When Fe2TiO5 [Cc] is calculated with DFT-HSE06, the volume of the conventional unit cell is 328.6 Å³ and the number of atoms in the cell is 32.

When VNbCN [No. 156] is calculated with AM05, the volume of the conventional unit cell (Z = 1) is 38.40 Å³.

When SrMg₂Zn₄ [No. 71] is calculated with DFT-r2SCAN, the volume of the conventional unit cell (14 atoms) is 292.5 Å³.

When SiSO [I212121] is calculated with WC, the volume of the conventional unit cell (Z = 4) is 216.2 Å³.

When Co2PtPd [P4/mmm] is calculated with SevenNet-l3i5 (machine-learned potential), the volume of the conventional unit cell (8 atoms) is 108.2 Å³ and the volume per atom is 13.52 Å³.

When Sc₂Ga₂AlN₅ [No. 12] is calculated with DFT-PBEsol, the volume of the conventional unit cell is 199.9 Å³ and the number of atoms in the cell is 20.

When BaZn₂F₆ [No. 164] is calculated with PET-MAD-S 1.6+D3(BJ) (machine-learned potential), the volume of the conventional unit cell (Z = 2) is 244.1 Å³.

When β-TaNO [P21/c] is calculated with PET-OMat-S (machine-learned potential), the volume of the conventional unit cell is 130.5 Å³ and the number of formula units Z is 4.

When Sr₄Se₃S [No. 221] is calculated with PET-OMat-S+D3(BJ) (machine-learned potential), the volume of the conventional unit cell (8 atoms) is 234.5 Å³ and the volume per atom is 29.32 Å³.

We ran SevenNet-l3i5 (machine-learned potential) on cubic perovskite rubidium lead bromide and found that its volume of the conventional unit cell is 214.3 Å³, its number of formula units Z is 1 and its volume per atom is 42.87 Å³.

We ran DFT-PBEsol on Cs₂K₂Cd₄As₃P [No. 8] and found that its volume of the conventional unit cell is 744.2 Å³ and its number of formula units Z is 2.

We ran r2SCAN+rVV10 on AlV(P₂O₇)₂ [No. 14] and found that its volume of the conventional unit cell is 927.2 Å³ and its number of atoms in the cell is 80.